First-principles data

Interstitial Fe in Mg2Sn2As3P in C2 was studied in r2SCAN+rVV10 (remark: may include the filling of a band), where its Fe binding energy (one added atom) equals -2.35 eV.